formula, space group, system, theory, remark, result
orthorhombic HgBeSe₂, Pna2₁, selenium antisite on the mercury site (SeHg), DFT-HSE06, -, charge-state transition level (+1/+2) referenced to the VBM 0.12 eV; charge-state transition level (+1/+2) under the CBM 1.79 eV; charge-state transition level (0/+1) referenced to the VBM 0.37 eV; charge-state transition level (0/+1) under the CBM 1.54 eV; charge-state transition level (-2/0) referenced to the VBM 1.44 eV; charge-state transition level (-2/0) under the CBM 0.48 eV
triclinic Cs₃RbPd₂Te₂Se₂, P1, -, PET-OMAD-S+D3(BJ) (machine-learned potential), -, VRH shear modulus G 10.39 GPa; aggregate Young's modulus Y (VRH) 27.83 GPa; highest Gamma-point phonon wavenumber of the calculated cell 226.1 cm-1; mixing enthalpy with respect to C2 Cs₃RbPd₂Te₄ and C2 Cs₃RbPd₂Se₄ 12.57 meV per atom; Poisson's ratio (Voigt–Reuss–Hill average) 0.340; aggregate compressional wave velocity VP 2.696 km s⁻¹
hexagonal aluminum diboride, P6/mmm, "wavelength: 250, thickness: 10", DFT-PBEsol, -, lowest principal plasma energy 8.38 eV; second-highest principal plasma energy divided by the highest 0.82; energy width ΔE of the transparent range above the lowest plasmon resonance 0.60 eV; optical reflectance for 250 nm light 40 %; plasmonic quality factor −ε1/ε2 at 250 nm 0.00; color coordinate L* 80
orthorhombic Sr₂Au₃P, Pmm2, -, DFT-r2SCAN, -, DOS at the Fermi level 0.29 per eV per atom
monoclinic C₁₈H₇F₅, C2/c, -, r2SCAN+rVV10, -, closest C–H contact distance 1.08 Å; first-neighbor distance r(C–C) 1.21 Å; closest C–F contact distance 1.33 Å
tetragonal Sc₂AuSn, I4/mmm, -, DFT-r2SCAN, -, "ε″ (interband, 3 eV) 13; ε″ (interband, 5 eV) 11"
glassy Ni₆₄Al₂₀P₁₆, -, -, DFT-r2SCAN, a learned potential made the glass; this method failed its lab check, κ_tot at 600 K 10.5 W m⁻¹ K⁻¹
tetragonal Sc₃Rh₂Pt, P4/mmm, -, r2SCAN+SOC, -, ΔEf -1.16 eV per atom